First-principles data

| Formula | Symmetry | Case | measured | Functional | Remark | Result |
|---|---|---|---|---|---|---|
| potassium lead tribromide | R-3 | - | - | DFT-HSE06 | - | calculated band gap 4.12 eV |
| NaLiMg2F6 | R3 | - | - | DFT-r2SCAN | - | electronic permittivity by r2SCAN 1.91 |
| Ca2Pt3O8 | C2/m | - | - | r2SCAN+U+rVV10 | - | formation energy -1.59 eV/atom |
| LiBaRhF6 | P312 | - | - | DFT-r2SCAN | without LO-TO splitting | highest zone-center phonon frequency 545 cm-1 |
| BiMnTaO6 | P312 | - | - | DFT-r2SCAN | - | density 7.93 g/cm³; energy above competing phases 22 meV/atom; cohesive energy 5.65 eV/atom |
| GaAlPSb(11-20) | R3m | 8.3 Å slab | - | DFT (LDA) | - | surface electron affinity 4.19 eV |
| Sc2AlN3 | I4/mmm | - | - | DFT-PBEsol | - | shear modulus (Hill average) 166.3 GPa; Young's modulus (Hill average) 397.6 GPa; elastic constant C11 445.5 GPa; elastic constant C12 69.55 GPa; elastic constant C13 130.0 GPa; elastic constant C33 408.2 GPa |
| Cu2Mn8Se9 | Cm | - | - | DFT-r2SCAN | - | density 4.71 g/cm³; energy above competing phases 22 meV/atom; cohesive energy 3.76 eV/atom |
| LaIr2B2 | Fddd | - | - | r2SCAN+rVV10 | - | volume 15.2 Å³/atom |
| KCo2Te2 | Cmmm | - | - | r2SCAN+rVV10 | - | net magnetic moment 0.00 μB/atom |
| wolframite-type scandium orthotantalate | - | - | - | DFT-r2SCAN | - | density 6.89 g/cm³; energy above competing phases -71 meV/atom; cohesive energy 7.37 eV/atom |
| LiVBr3 | R-3c | - | - | DFT-PBE | - | net magnetic moment 0.60 μB/atom |
| NaCl-type gadolinium mononitride | - | - | density 9.1 g/cm³ (cubic, theoretical density) | DFT-r2SCAN | - | density 9.24 g/cm³; cohesive energy 6.18 eV/atom; states at Fermi level 0.029 per eV per atom |
| TaWMoN3 | P3m1 | - | - | DFT-PBEsol | - | lowest optical phonon at the zone centre (negative if imaginary) 109.4 cm⁻¹; resistivity from phonons at 300 K (in the basal plane) 49.26 μΩ cm; resistivity from phonons at 300 K (along c) 60.93 μΩ cm; electron-phonon coupling constant λ 1.490; electrons' mean free path at 300 K 1.824 nm |
| LiPaRh2 | Fm-3m | - | - | DFT-r2SCAN | - | formation energy -0.58 eV/atom |
| TbH2 | Fm-3m | - | formation enthalpy -50.9 kcal/mol (from dissociation pressures) | DFT-r2SCAN | - | formation energy -0.80 eV/atom |
| ZrPd2 | P3112 | nonmagnetic calculation | - | DFT-PBE | - | formation energy -0.73 eV/atom |
| inverse perovskite Ba3PbN | - | - | - | r2SCAN+rVV10 | the magnetic order is undecided | largest atomic moment 0.30 μB; magnetisation 0.06 T; size of the spin polarisation at Fermi level 81 %; lead of parallel spins over the best other order 3 meV per magnetic atom |
| MnFeF6 | C2/c | - | - | r2SCAN+U | - | largest atomic moment 4.08 μB; magnetisation 0.00 T; lead of parallel spins over the best other order -61 meV per magnetic atom |
| CaSn | Cmcm | - | formation enthalpy -38 kcal/mol (298 K) | TPSS | doubtful: it includes the strain energy of another functional's geometry | formation energy -0.70 eV/atom |
| AgZn2GaTe4 | P-42m | - | - | r2SCAN+rVV10 | - | calculated least direct gap 0.58 eV |
| Ra3BaN4H4 | I4mm | - | - | DFT-r2SCAN | - | volume 18.8 Å³/atom |
| Sc2MgGaSi | Pmc21 | - | - | DFT-r2SCAN | - | calculated band gap 0.00 eV |
| zinc blende ZnS | - | uniaxial strain ∥ [110]: +2%, transverse dimensions constant | - | DFT-PBEsol | - | mean distance to the nearest neighbour 2.328 Å; shortest distance from S to its first shell of neighbours 2.328 Å; longest distance from S to its first shell of neighbours 2.337 Å |
| NaLiAl2S4 | Pc | - | - | DFT-r2SCAN | - | density 2.04 g/cm³; energy above competing phases 15 meV/atom; cohesive energy 4.14 eV/atom |
| Ti3Mo2Ga3H | C2/m | - | - | DFT-r2SCAN | - | density 7.18 g/cm³; energy above competing phases 32 meV/atom; cohesive energy 4.42 eV/atom; states at Fermi level 0.52 per eV per atom |
| Zr3Sn | Cmcm | - | - | DFT-r2SCAN | - | energy above competing phases 25 meV/atom |
| Zn2GaTe2SeI | Cm | - | - | DFT-r2SCAN | - | net magnetic moment 0.00 μB/atom |
| zinc blende ZnO | - | -0.75% isotropic strain within the (001) plane | - | SCAN | - | energy relative to the unstrained cell 0.794 meV/atom; mean in-plane stress, positive in tension -1.108 GPa |
| Cr2SiO5 | C2/c | - | - | r2SCAN+U | - | formation energy -2.53 eV/atom |
| Li4CuB4 | P-3m1 | - | - | DFT-PBE | - | density 2.20 g/cm³; energy above competing phases 60 meV/atom; cohesive energy 3.98 eV/atom; states at Fermi level 0.19 per eV per atom |
| zinc blende beryllium selenide | - | - | smallest direct gap 5.5 eV (zincblende, direct gap at zone centre), density 4.315 g/cm³ (sphalerite) | DFT-HSE06 | - | calculated least direct gap 5.43 eV; density 4.27 g/cm³; energy above competing phases -939 meV/atom |